[r²SCAN] Ba3ScSb3 [R3c], (11-20) surface (remark: on (11−20), with the saddle 0.64 eV below the gas): barrier to splitting gaseous H2O in r2SCAN = 0.00 eV